First-principles data

r2SCAN predicts that TaRu3Zn2 (space group No. 123) has a length of lattice vector a of 3.107 Å, a unit-cell edge length c of 8.805 Å, a density ρ of 12.02 g cm⁻³, an average distance from each atom to its closest neighbor of 2.630 Å and a mean Zn–neighbor distance (14 nearest neighbors) of 2.803 Å. r2SCAN+U predicts that KPuBr5 (space group No. 15) has a magnetic moment on the plutonium atom of 4.02 μ_B. r2SCAN+U+rVV10 gives RbZnMnCl5 (space group No. 15) a Cl 3p PDOS per atom integrated over occupied states of 5.7 and a DOS-weighted average of E − E_VBM over occupied Cl 3p states of -2.05 eV. r2SCAN+rVV10 predicts that P63/mmc MoSe2(0001) on Fm-3m Ba2MgWO6(111) has a work of separation of 0.459 J m⁻², a shortest nearest-neighbour distance across the interface of 3.03 Å and an interfacial dipole of 0.320 eV. PBEsol with spin–orbit coupling gives TaRu3 (space group No. 139) a temperature coefficient of resistance (TCR) at 300 K of 0.36 % per K, a 77 K resistivity of 3.2 μΩ-cm, a resistivity of a 8 nm nanowire along the most favorable of the three axes at 300 K of 26 μΩ-cm, a 300 K current-weighted mean free path of conduction electrons of 3.9 nm, a Drude scattering time τ at 300 K of 6.6 fs and a carrier thermal conductivity at 300 K according to the Wiedemann–Franz law of 35 W/(m K). r2SCAN with HSE06 band edges predicts that Mg replacing Ga in CaGa2S4 (space group No. 70) (32h site at (0.09, 0.3, 0.25)) (remark: further charges may be stable) has a full width at half maximum of the emission band at 300 K for electron capture at charge 0 of 0.45 eV. PBEsol predicts that LiInSb (space group No. 164) has a V/N of 27.1 Å^3/atom. r2SCAN with spin–orbit coupling gives electrons in D024 HfPt3 (space group P63/mmc) (remark: The undoped crystal's own electrons and holes change the coefficient by 10 μV/K or more up to 10²¹ per cm³ at 300 K, up to 10²¹ at 600 K and up to 10²¹ at 900 K, and the second set's often at heavier doping and lower temperature too. Those values hang on the overlap, and on giving electrons and holes the same relaxation time. HSE06 gives these bands no gap) a thermoelectric power (TEP) at 300 K with doping of 1e+18 per cubic centimetre of -7 μV K⁻¹, a thermoelectric power (TEP) at 300 K with doping of 1e+19 per cubic centimetre of -7 μV K⁻¹, a thermoelectric power (TEP) at 300 K with doping of 1e+20 per cubic centimetre of -7 μV K⁻¹ and a thermoelectric power (TEP) at 300 K with doping of 1e+21 per cubic centimetre of -8 μV K⁻¹. r2SCAN+rVV10 shifted to the HSE06 gap gives C19H16N4S (space group No. 2) a static refractive index n(0) of 2.05, a high-frequency dielectric constant of 4.21, a 589 nm refractive index of 2.54, a Δn (long-wavelength limit) of 0.781, a birefringence Δn at 589 nm of 1.751 and a threshold energy for direct absorption of 1 per micrometer of 2.30 eV. HISS predicts that LuNbN2 (space group No. 194) (remark: without LO-TO splitting) has a highest Γ-point phonon frequency of 718 cm⁻¹. r2SCAN+DMFT at 600 K with a fixed double counting gives MoMnC (space group No. 123) a smaller of the magnetic-ion shares of the valence and conduction band edge states in DMFT, taken as 0 when no gap exists or a wide band sets it of 0.00 %. HSE06 with spin–orbit coupling gives hole carriers in Ba2YO3F (space group No. 129) a maximum PF/τ at 300 K of 19 ×10¹⁰ W/(m K² s), a maximum PF/τ at 600 K of 40 ×10¹⁰ W/(m K² s) and a maximum PF/τ at 900 K of 44 ×10¹⁰ W/(m K² s). TM gives K2OsBr6 (space group No. 12) a calculated band-gap energy of 0.00 eV. PBEsol predicts that BePb3S4 (space group No. 12) has a lowest zone-center optical phonon frequency (negative if imaginary) of -78.02 cm⁻¹, an average electronic part of the relative permittivity of 10.56 and a direction-averaged n(0) of 3.249. r2SCAN+rVV10 predicts that Rb4SiTe4 (space group No. 137) has a mean atoms-in-molecules (AIM) basin volume for Rb of 31.6 Å^3, a mean atoms-in-molecules (AIM) basin volume for Si of 15.1 Å^3 and a mean atoms-in-molecules (AIM) basin volume for Te of 58.8 Å^3. r2SCAN gives MnAu5Zn6 (space group Immm) a Js of 0.26 T and a Fermi-level spin polarization of -15 %. r2SCAN with spin–orbit coupling gives holes in PbMgF6 (space group R-3) (remark: The holes are so heavy that they may hop rather than move in bands, which the calculation assumes) a thermoelectric power (TEP) at 300 K with doping of 1e+18 per cubic centimetre of 846 μV K⁻¹, a thermoelectric power (TEP) at 300 K with doping of 1e+19 per cubic centimetre of 647 μV K⁻¹, a thermoelectric power (TEP) at 300 K with doping of 1e+20 per cubic centimetre of 449 μV K⁻¹ and a thermoelectric power (TEP) at 300 K with doping of 1e+21 per cubic centimetre of 251 μV K⁻¹. r2SCAN gives CoNiCu2 (11-20) (space group No. 187) (thickness t = 4.9 Å) a vacuum work function of 4.39 eV. HSE06 predicts that K2In(HF2)S2 (space group C2221) has a calculated Eg^dir of 3.20 eV and a calculated band-gap energy (incl. SOC) of 3.08 eV. r2SCAN+rVV10 predicts that K2NaPaTe4 (space group P2/m) has a K 3p PDOS per atom integrated over occupied states of 6.0, a DOS-weighted average of E − E_VBM over occupied K 3p states of -13.65 eV, a Pa 6d PDOS per atom integrated over occupied states of 2.8, a Pa 5f PDOS per atom integrated over occupied states of 1.7, a DOS-weighted average of E − E_VBM over occupied Pa 5f states of -0.85 eV and a Te 5s PDOS per atom integrated over occupied states of 1.7. r2SCAN+rVV10 predicts that SiS2 (space group No. 5) has an electron effective mass at 5° from [101] of 0.34 m₀, an electron effective mass along [010] of 2.2 m₀ and an electron effective mass at 8° from [10−1] of 4.7 m₀. r2SCAN+rVV10 gives C12H20AuN3Se (space group P-1) a C 2p PDOS per atom integrated over occupied states of 2.9, a DOS-weighted average of E − E_VBM over occupied C 2p states of -4.58 eV, a Se 4p PDOS per atom integrated over occupied states of 4.3 and a DOS-weighted average of E − E_VBM over occupied Se 4p states of -2.14 eV. r2SCAN+rVV10 predicts that P-62m Pd2Si(11-21) on Fm-3m SrO(100) (remark: this method failed a lab check: work of separation) has a work of separation of 1.12 J m⁻². r2SCAN predicts that Y2PdPtAl4 (space group Amm2) has a bare conduction-electron plasma energy Ep of 3.90 eV, a minimum principal-axis bare plasma energy ħω_p,min of 2.85 eV, a lowest plasmon energy ħω_pl of 15.25 eV, a localised surface plasmon Q factor (−ε1/ε2) for 633 nm light of 0.15, a percentage of solar radiation absorbed by an opaque slab of 44 % and a visible light transmittance of a 10 nm film of 25 %.